Calculated properties

Al₂Ga₂NaK (P4mm) / PBEsol / room-temperature resistivity 44 μΩ cm
SnKSb (P3m1) / r2SCAN+rVV10 / formation enthalpy -0.4 eV per atom
CuBe2GaS4 (I-4) / r2SCAN (remark: without LO-TO splitting) / highest optical phonon frequency at Γ 560 cm-1
YAl2 (Fd-3m) / LAK / cell volume per atom 20 A^3/atom
BeCdSi2P4 (I-4), neutral Si-on-Be antisite, 32-atom cell / WC / calculated HOMO-LUMO energy gap ΔEHL 0.000 eV
Ge₃Si₃N₈ (P31c) / GLLB-SC / harmonic mean of the directional hole effective masses 1.617 m₀
V₅Cs₂O₁₃ (I4mm) / r2SCAN+U / net magnetization 0.0 μB/atom
Sn₅S₇Se₃ (Cm), 2D form, 2 layers / PET-OMAD-S+D3(BJ) (machine-learned potential) / cleavage energy Ecl 0.6 J/m²
OsScO₄ (P2/c) / r2SCAN / calculated band gap Eg 1.1 eV
Au₂Na₂Ge (Fdd2) / r2SCAN / cell volume per atom 23 A^3/atom
NiSeO4 (Cmcm) / HSE06 / calculated band gap Eg 4.4 eV
wurtzite BeO (P63mc) / r2SCAN / me* 0.58 m₀
CuLuSrTe₃ (Cmcm) / r2SCAN / formation enthalpy -1.4 eV per atom
SrTa2S4 (Pmm2) / r2SCAN / formation enthalpy -1.6 eV per atom
Si2ClF3 (Cm) / HSE06 / calculated direct band gap 3.09 eV
IrNaB (P4/nmm) / r2SCAN / width of the spectral range with hyperbolic behavior 0.00 eV / C*ab 8 / color coordinate L* 55 / colour coordinate a* 8 / CIELAB b* -3 / lowest principal plasma energy 2.48 eV